Calculated properties

| crystal | symmetry | theory | remark | result |
|---|---|---|---|---|
| glassy molybdenum-boron (72 at.% Mo and 28 at.% B) | - | DFT-r2SCAN | a learned potential made the glass | mass density 9.06 g/cm3 |
| BeZnS<sub>2</sub> | Cm | DFT-r2SCAN | - | ρ 3.413 g/cm3; average nearest-neighbor distance 2.165 Å; a-axis length 11.98 Å; cell parameter along the b axis 3.611 Å; unit-cell parameter c 6.316 Å; lattice angle β of the conventional cell 99.56 deg |
| ScZrNiCu | Amm2 | DFT-r2SCAN | elastically unstable | ρ 6.34 g/cm3 |
| La2ZnNiS5 | Pbcm | r2SCAN+rVV10 | - | ρ 4.79 g/cm3; energy relative to the most stable decomposition products 76 meV atom⁻¹; cohesive energy per atom 5.04 eV per atom |
| Ni<sub>3</sub>GaTe<sub>2</sub> | P6<sub>3</sub>/mmc | DFT-r2SCAN | - | ρ 7.89 g/cm3; energy relative to the most stable decomposition products 14 meV atom⁻¹; cohesive energy per atom 3.85 eV per atom; total DOS at the Fermi energy 0.64 per eV per atom |
| AgMn<sub>3</sub>F<sub>8</sub> | P-1 | r2SCAN+U | - | ρ 4.73 g/cm3; energy relative to the most stable decomposition products 17 meV atom⁻¹ |
| amorphous As31Se69 | - | r2SCAN+rVV10 | a learned potential made the glass | mass density 4.392 g/cm3; Young's modulus 14.874 GPa; average coordination number Z 2.317; bond length (mean) 2.414 Å; energy of formation ΔE<sub>f</sub> -0.006 eV per atom |
| Co<sub>2</sub>GeTe<sub>5</sub> | P6<sub>3</sub>/mmc | r2SCAN+rVV10 | - | ρ 7.27 g/cm3; energy relative to the most stable decomposition products 139 meV atom⁻¹; cohesive energy per atom 3.34 eV per atom; total DOS at the Fermi energy 0.63 per eV per atom |